V4Mn2Ga3C3 in C2/c | r2SCAN | energy above the ground-state hull 46 meV atom⁻¹ | cohesive energy 5.15 eV/atom | DOS at E_F 0.41 per eV per atom | unrenormalised electronic heat capacity coefficient 11.8 mJ/(mol K²) | D_calc 6.59 g/cm^3
ZrPdSi in F-43m | PET-OMAD-S (machine-learned potential) | lowest ω_opt(Γ) (< 0 if imaginary) 225.0 cm^-1 | mean linear thermal expansivity at 300 K 9.116 10⁻⁶/K | thermodynamic Grüneisen parameter γ_th at 300 K 1.920 | constant-pressure heat capacity at 300 K 69.57 J/(mol K) | S(298.15 K) 86.49 J/(mol K)
Ta3W2Ti in P4/mmm | PBEsol+DMFT | γ_el 17.226 mJ/(mol K²)
Ti2MnPdPt2Al2 in P-4m2 | r2SCAN | energy above the ground-state hull 47 meV atom⁻¹ | cohesive energy 5.24 eV/atom | DOS at E_F 0.51 per eV per atom | unrenormalised electronic heat capacity coefficient 9.68 mJ/(mol K²) | D_calc 9.85 g/cm^3 | heat of formation with spin-orbit effects included -0.829 eV/atom
K3Cu2MnCl9 in P-3m1 | r²SCAN+U | energy above the ground-state hull 27 meV atom⁻¹ | DOS at E_F 0.16 per eV per atom | unrenormalised electronic heat capacity coefficient 5.7 mJ/(mol K²) | D_calc 2.96 g/cm^3
ordered Ti2CoAl2.5Ga0.5 in I4/mmm | PBEsol+DMFT | γ_el 16.176 mJ/(mol K²)
beta1-trinickel silicide (Ni3Si) | r²SCAN, quasi-harmonic to first order, at constant pressure, with the electrons' part, if any | constant-pressure heat capacity C_p at 300 K computed with the r2SCAN functional 92.8 J/(mol K)
Fe4CoGe2 in R-3m | r2SCAN | energy above the ground-state hull 100 meV atom⁻¹ | cohesive energy 4.46 eV/atom | DOS at E_F 0.53 per eV per atom | unrenormalised electronic heat capacity coefficient 8.75 mJ/(mol K²) | D_calc 8.36 g/cm^3
CoBiS in Pmn21 | PBEsol+DMFT | γ_el 3.177 mJ/(mol K²)
B27-titanium monoboride (TiB) | PBEsol+DMFT | γ_el 2.672 mJ/(mol K²); vs experimental value: Sommerfeld coefficient 2.96 mJ/(mol K²)
PdPt2As2 in R-3m, on the lattice of PdPt2Sb2 | PBEsol+DMFT | γ_el 5.345 mJ/(mol K²)
Ag3Sn:In (2 In_Sn per 6 Sn sites) | r2SCAN | relative formation volume -5.54 % | formation energy (E_form) -0.0281 eV/atom | energy relative to competing phases -0.0039 eV/atom